formula, symmetry, method, remark, result
afwillite (Ca₃Si₂O₆(OH)₂·2H₂O), -, r²SCAN, signs depend on the cell's orientation, SHG coefficient d11 0.36 pm/V; SHG coefficient d12 -0.19 pm/V; SHG coefficient d13 0.11 pm/V; SHG coefficient d33 0.11 pm/V; SHG coefficient d32 0.10 pm/V; SHG coefficient d31 0.07 pm/V
ordered Mo₀.₂₅W₀.₇₅S₁.₇₅Se₀.₂₅, P3m1, r2SCAN+D3(BJ), -, average volume per atom 18.2 Å³ per atom
SrMg₂WN₄, Pmn2₁, r²SCAN, -, high-frequency dielectric constant 4.71; vibrational part of the static dielectric constant 5.19; refractive index 2.17; refractive index anisotropy (Δn) 0.037; sub-bandgap reflectance 0.136; αel 15.5 Å³ per formula unit
NiRu₂Al₃, Cmmm, r²SCAN, -, number of electrons in occupied 3d states per Ni atom 8.9; centre of gravity of the occupied Ni 3d states with respect to the Fermi energy -1.89 eV; number of electrons in occupied 4d states per Ru atom 7.7; centre of gravity of the occupied Ru 4d states with respect to the Fermi energy -2.32 eV; number of electrons in occupied 3p states per Al atom 2.1; centre of gravity of the occupied Al 3p states with respect to the Fermi energy -3.97 eV
C₁₄H₄S₁₂, P-1, r2SCAN+rVV10 shifted to the HSE06 gap, -, "calculated onset energy in excess of the band gap Eg 0.12 eV; E_onset (direct absorption, α = 10/μm) 3.07 eV; direct absorption coefficient at 589 nm 1.1 per μm; maximum theoretical PV efficiency for a 0.5-micrometer-thick absorber (direct absorption only) 17.0 %"
ZrCoRhIn, F-43m, r2SCAN+SOC, -, orbital moment μL of Co for spins parallel to the c axis 0.054 μ_B; orbital moment μL of Co for spins parallel to the a axis 0.054 μ_B
InAs0.1875P0.8125/In0.625Al0.375As on InP(001), -, HSE06+SOC, -, conduction band discontinuity ΔEc (positive if higher in In₀.₆₂₅Al₀.₃₇₅As) 0.143 eV; valence band discontinuity ΔEv (positive if higher in InAs₀.₁₈₇₅P₀.₈₁₂₅) -0.161 eV; calculated band gap of InAs₀.₁₈₇₅P₀.₈₁₂₅ 1.166 eV; calculated band gap of In₀.₆₂₅Al₀.₃₇₅As 1.149 eV
CuH₂P₂O₇, C2/c, HSE, -, max abs(m) in Cu atomic spheres 0.78 μ_B
TlTiF₄, C2/c, r2SCAN+U, -, me* 7.90 m_e
Ca2GaGeP, P21/m, r2SCAN+rVV10, -, formation energy per atom -0.85 eV/atom
I4/mmm Ba₃In₂O₆ (001)/R3m InSe (0001) heterojunction, -, r2SCAN+rVV10 with HSE06 band edges, -, valence band discontinuity ΔEv (positive if higher in Ba₃In₂O₆) 0.49 eV; conduction band discontinuity ΔEc (positive if higher in Ba₃In₂O₆) 1.49 eV
Sc₃SnB, Pm-3m, GGA-PBEsol, -, ρph(300 K) along the most conductive axis 57.57 μΩ cm; resistivity anisotropy ρ_max/ρ_min 1.00; phonon contribution to the electrical resistivity at 77 K (Ziman formula) 6.57 μΩ cm; phonon-limited TCR at room temperature 0.412 % per K; electron mean free time in the Drude model at room temperature 31.7 fs; Drude plasma frequency ωp from PBEsol 1.64 eV